ordered W₀.₅Mo₀.₅Ru (P4/mmm, tetragonal)
functional: PBEsol
lowest optical-branch frequency at the BZ center (negative for an imaginary mode): 123.4 cm-1
mean coefficient of linear thermal expansion at T = 300 K: 7.279 ×10⁻⁶ K⁻¹
macroscopic Grüneisen parameter at 300 K: 2.470
Cp at 300 K: 49.72 J/(mol K)
entropy at 298.15 K: 69.94 J/(mol K)

ordered Sc₀.₅Al₀.₅N (Pmmm, orthorhombic)
functional: PBEsol
lowest optical-branch frequency at the BZ center (negative for an imaginary mode): 167.3 cm-1
mean coefficient of linear thermal expansion at T = 300 K: 8.699 ×10⁻⁶ K⁻¹
macroscopic Grüneisen parameter at 300 K: 1.981
Cp at 300 K: 36.58 J/(mol K)
entropy at 298.15 K: 28.28 J/(mol K)

stannite Cu₂HgGeTe₄
functional: r²SCAN
lowest optical-branch frequency at the BZ center (negative for an imaginary mode): 36.14 cm-1
mean coefficient of linear thermal expansion at T = 300 K: 9.990 ×10⁻⁶ K⁻¹
macroscopic Grüneisen parameter at 300 K: 1.106
Cp at 300 K: 195.12 J/(mol K)
entropy at 298.15 K: 350.16 J/(mol K)

TiAgAl2 (P4/mmm)
functional: r²SCAN
lowest optical-branch frequency at the BZ center (negative for an imaginary mode): 97.47 cm-1
mean coefficient of linear thermal expansion at T = 300 K: 12.06 ×10⁻⁶ K⁻¹
macroscopic Grüneisen parameter at 300 K: 1.770
Cp at 300 K: 94.12 J/(mol K)
entropy at 298.15 K: 115.96 J/(mol K)